CuTi2Se4 (Fd-3m) was studied in DFT-r2SCAN, where its nearest neighbours (Cu–Se) equals 2.36 Å and its nearest neighbours (Ti–Se) equals 2.58 Å. BaWN3 (C2/m) was studied in DFT-r2SCAN, where its nearest neighbours (N–N) equals 1.32 Å, its nearest neighbours (W–N) equals 1.78 Å and its nearest neighbours (Ba–N) equals 2.65 Å. La2Zn2Ge3 (Cmcm) was studied in DFT-r2SCAN, where its nearest neighbours (Zn–Ge) equals 2.51 Å, its nearest neighbours (La–Zn) equals 3.16 Å and its nearest neighbours (La–Ge) equals 3.18 Å. CsSrYBr6 (P-31c) was studied in r2SCAN+rVV10, where its nearest neighbours (Y–Br) equals 2.80 Å, its nearest neighbours (Sr–Br) equals 3.03 Å and its nearest neighbours (Cs–Br) equals 3.55 Å.